formula & space group & method & remark & result \\
\hline
MnBe3 & Pmmn & r²SCAN & - & cell volume V (Z = 2) 72.08 Å³; volume per atom 9.010 Å³ \\
GeTe & Pnma & r2SCAN+D4 & - & cell volume V 229.6 Å³; number of formula units Z 4 \\
Mo3NbSe6Te2 & P3m1 & r2SCAN+D3(BJ) & - & cell volume V (Z = 1) 264.0 Å³; volume per atom 22.00 Å³ \\
Ag8Na3Rb & R3m & r²SCAN & - & cell volume V (hexagonal axes) 787.0 Å³; number of formula units Z 3 \\
InGaP2 & P3m1 & PET-OMat-S+D3(BJ) (machine-learned potential) & - & cell volume V 91.41 Å³; number of formula units Z 1 \\
Ag16Ga7SbB8S32 & I-4 & r2SCANh & - & cell volume V 2441 Å³; number of atoms in the cell 128; volume per atom 19.07 Å³ \\
Pt3NiCaS5O3 & Cm & PET-OMat-S (machine-learned potential) & not the ground state & cell volume V (Z = 2) 504.5 Å³ \\
Ti2Ta3W2 & C2/m & r²SCAN & - & cell volume V (Z = 2) 238.4 Å³ \\